Simulation summary

| crystal | space group | case | functional | remark | result |
|---|---|---|---|---|---|
| tetragonal Zn2TeSe | P-4m2 | V_{Zn} defect, Δμ at the growth limit of lowest defect ΔH_f | r2SCAN+rVV10 with HSE06 band edges | - | E_form at the VBM (q = +2) 2.17 eV; E_form at the VBM (q = 0) 2.05 eV; E_form at the VBM (q = -1) 2.22 eV; E_form at the VBM (q = -2) 2.93 eV |
| LiScO2 | I41/amd | Mg on Li's site, in the growth that favours it most | r2SCAN with HSE06 band edges | further charges may be stable | E_form at the VBM (q = +1) -4.33 eV; E_form at the VBM (q = 0) 0.94 eV |
| Na2Cu4S3 | C2/m | N on S's site, site 4i at 0.35 0 0.46, in the growth that favours it most | r2SCAN with HSE06 band edges | - | E_form at the VBM (q = 0) 3.40 eV; E_form at the VBM (q = -1) 3.43 eV |
| orthorhombic AuAgBa4O6 | Cmcm | N_{O} defect, 8e site at (0.15, 0, 0), most favorable growth conditions for the defect | r2SCAN with HSE06 band edges | - | E_form at the VBM (q = +2) 3.32 eV; E_form at the VBM (q = +1) 3.70 eV; E_form at the VBM (q = 0) 4.24 eV; E_form at the VBM (q = -1) 5.71 eV |
| triclinic Ga27As26N | P1 | O_{As} defect, at (0.87, 0.5, 0.22) on Wyckoff site 1a, growth optimized to form this defect | r2SCAN with HSE06 band edges | further charges may be stable | E_form at the VBM (q = +1) 1.24 eV; E_form at the VBM (q = 0) 2.06 eV; E_form at the VBM (q = -1) 2.84 eV; E_form at the VBM (q = -2) 4.90 eV |
| monoclinic OsSbSe | P21/c | N_{Se} defect, Δμ at the growth limit of lowest defect ΔH_f | r2SCAN with HSE06 band edges | further charges may be stable | E_form at the VBM (q = +1) 3.14 eV; E_form at the VBM (q = 0) 3.92 eV; E_form at the VBM (q = -1) 4.64 eV |
| orthorhombic GaMg2PN4 | Pmn21 | Si_{Ga} defect, Δμ at the growth limit of lowest defect ΔH_f | r2SCAN with HSE06 band edges | - | E_form at the VBM (q = +1) -1.33 eV; E_form at the VBM (q = -1) 5.37 eV |
| rhombohedral BaZr4P6O24 | R-3 | V_{O} defect, 18f site at (-0.02, 0.18, 0.8), most favorable growth conditions for the defect | r2SCAN with HSE06 band edges | - | E_form at the VBM (q = +2) -4.01 eV; E_form at the VBM (q = +1) -1.10 eV; E_form at the VBM (q = 0) 1.40 eV; E_form at the VBM (q = -1) 7.00 eV; E_form at the VBM (q = -2) 13.69 eV |
| La2Ti2SiO9 | C2/m | La vacancy, site 4i at 0.11 0 0.69, in the growth that favours it most | r2SCAN with HSE06 band edges | - | E_form at the VBM (q = +2) 2.01 eV; E_form at the VBM (q = +1) 3.64 eV; E_form at the VBM (q = 0) 5.15 eV; E_form at the VBM (q = -1) 6.55 eV; E_form at the VBM (q = -2) 8.10 eV; E_form at the VBM (q = -3) 9.77 eV |
| trigonal Al2Mg2Se5 | P-3m1 | Tb_{Mg} defect, Δμ at the growth limit of lowest defect ΔH_f | r2SCAN+rVV10 with HSE06 band edges | further charges may be stable | E_form at the VBM (q = +1) -1.29 eV |
| monoclinic Bi6HfO16P2 | C2 | Sn_{Bi} defect, 4c position, (x, y, z) = (0.01, 0, 0.35), growth chemical potentials minimizing the defect's E_form | r2SCAN with HSE06 band edges | - | E_form at the VBM (q = +1) 0.01 eV; E_form at the VBM (q = 0) 1.94 eV; E_form at the VBM (q = -1) 3.93 eV |
| monoclinic Sr2TiO9P2 | Cc | Sr_{Ti} defect, Δμ at the growth limit of lowest defect ΔH_f | r2SCAN with HSE06 band edges | - | E_form at the VBM (q = +3) 2.18 eV; E_form at the VBM (q = -1) 6.24 eV; E_form at the VBM (q = -2) 7.66 eV |
| sphalerite-type CdTe | - | I_{Te} defect, Δμ at the growth limit of lowest defect ΔH_f | r2SCAN+rVV10 with HSE06 band edges | further charges may be stable | E_form at the VBM (q = +1) -0.72 eV; E_form at the VBM (q = 0) 0.84 eV |
| orthorhombic GaMg2SbN4 | Pmn21 | C_{N} defect, Wyckoff position 4b (0.25, 0.18, 0.61), chemical potentials fixed by the host's decomposition products | r2SCAN with HSE06 band edges | - | E_form at the VBM (q = +3) 4.03 eV; E_form at the VBM (q = +2) 3.74 eV; E_form at the VBM (q = 0) 4.85 eV; E_form at the VBM (q = -1) 6.66 eV |
| monoclinic GaIn3N4 | Cm | V_{In} defect, 2a position, fractional coordinates 0, 0, 0, equilibrated with the crystal's decomposition phases | r2SCAN with HSE06 band edges | further charges may be stable | E_form at the VBM (q = +3) 2.50 eV; E_form at the VBM (q = +2) 3.20 eV; E_form at the VBM (q = +1) 4.09 eV; E_form at the VBM (q = 0) 5.10 eV |
| Al4Sb3As | P-43m | interstitial H, in the growth that favours it most | r2SCAN+rVV10 with HSE06 band edges | - | E_form at the VBM (q = +1) 1.35 eV; E_form at the VBM (q = -1) 2.46 eV |
| triclinic Y2BaSi2O7F2 | P-1 | K_{Ba} defect, Δμ at the growth limit of lowest defect ΔH_f | r2SCAN with HSE06 band edges | further charges may be stable | E_form at the VBM (q = 0) 1.41 eV; E_form at the VBM (q = -1) 2.77 eV |
| baddeleyite-type NbON | P21/c | C on N's site, in equilibrium with the phases into which the crystal would decompose | r2SCAN with HSE06 band edges | further charges may be stable | E_form at the VBM (q = +1) 2.47 eV; E_form at the VBM (q = 0) 3.23 eV; E_form at the VBM (q = -1) 4.33 eV |
| orthorhombic WSr3N4 | Pmn21 | W_{i} defect, Δμ at the growth limit of lowest defect ΔH_f | r2SCAN with HSE06 band edges | further charges may be stable | E_form at the VBM (q = +2) 2.44 eV; E_form at the VBM (q = +1) 4.28 eV; E_form at the VBM (q = 0) 6.66 eV |
| hexagonal CuSrSb | P63/mmc | Sb_{i} defect, Δμ at the growth limit of lowest defect ΔH_f | r2SCAN+rVV10 with HSE06 band edges | further charges may be stable | E_form at the VBM (q = 0) 2.17 eV; E_form at the VBM (q = -1) 2.18 eV; E_form at the VBM (q = -2) 2.69 eV; E_form at the VBM (q = -3) 3.41 eV |
| trigonal AlScTeO6 | P-31c | Sb_{Te} defect, Δμ at the growth limit of lowest defect ΔH_f | r2SCAN with HSE06 band edges | further charges may be stable | E_form at the VBM (q = 0) 1.77 eV; E_form at the VBM (q = -1) 3.10 eV |
| monoclinic Li3BN2 | - | V_{B} defect, Δμ at the growth limit of lowest defect ΔH_f | r2SCAN with HSE06 band edges | further charges may be stable | E_form at the VBM (q = +3) -2.10 eV; E_form at the VBM (q = +2) -1.76 eV; E_form at the VBM (q = +1) -0.43 eV; E_form at the VBM (q = 0) 2.20 eV; E_form at the VBM (q = -1) 5.12 eV |
| W2MoSe6 | P-6m2 | Mo on W's site, in the growth that favours it most | r2SCAN+rVV10 with HSE06 band edges | - | E_form at the VBM (q = 0) -0.04 eV |
| BeCdGe2P4 | I-4 | Al on Ge's site, site 2b at 0 0 0.5, in the growth that favours it most | r2SCAN with HSE06 band edges | - | E_form at the VBM (q = 0) 0.85 eV; E_form at the VBM (q = -1) 0.88 eV |
| stannite-type InZn2CuS4 | - | Al_{Zn} defect, Δμ at the growth limit of lowest defect ΔH_f | r2SCAN with HSE06 band edges | - | E_form at the VBM (q = +1) -0.87 eV; E_form at the VBM (q = 0) 1.15 eV |
| PX-phase TiPbO3 | - | Pb_{i} defect, Δμ at the growth limit of lowest defect ΔH_f | r2SCAN with HSE06 band edges | further charges may be stable | E_form at the VBM (q = +2) -2.78 eV; E_form at the VBM (q = +1) -0.55 eV; E_form at the VBM (q = 0) 2.15 eV |
| rhombohedral CaSrTeSe | R3m | V_{Te} defect, Δμ at the growth limit of lowest defect ΔH_f | r2SCAN+rVV10 with HSE06 band edges | further charges may be stable | E_form at the VBM (q = +2) -2.58 eV; E_form at the VBM (q = +1) -1.45 eV; E_form at the VBM (q = 0) 0.63 eV |
| β-LiAsSe2 | - | As_{Li} defect, Δμ at the growth limit of lowest defect ΔH_f | r2SCAN with HSE06 band edges | further charges may be stable | E_form at the VBM (q = +2) -0.70 eV; E_form at the VBM (q = +1) 0.50 eV; E_form at the VBM (q = 0) 1.76 eV |
| ZnBe3Te4 | P-43m | Zn on Te's site, in the growth that favours it most | r2SCAN with HSE06 band edges | - | E_form at the VBM (q = +2) 1.87 eV; E_form at the VBM (q = +1) 2.32 eV; E_form at the VBM (q = 0) 3.49 eV; E_form at the VBM (q = -1) 4.96 eV; E_form at the VBM (q = -2) 7.46 eV; E_form at the VBM (q = -3) 10.80 eV |
| HgCd2S3 | Cc | F on S's site, site 4a at 0.37 0.42 0.12, in the growth that favours it most | r2SCAN+rVV10 with HSE06 band edges | - | E_form at the VBM (q = +1) -0.17 eV; E_form at the VBM (q = -1) 2.59 eV |
| chalcopyrite AlCuS2 | - | V_{Cu} defect, Δμ at the growth limit of lowest defect ΔH_f | r2SCAN with HSE06 band edges | - | E_form at the VBM (q = 0) 0.73 eV; E_form at the VBM (q = -1) 0.94 eV |
| monoclinic Ca5Si2N6 | C2/m | V_{Si} defect, Wyckoff position 4i (0.33, 0, 0.43), at the chemical potential limit that most favours the defect | r2SCAN with HSE06 band edges | - | E_form at the VBM (q = -4) 11.07 eV |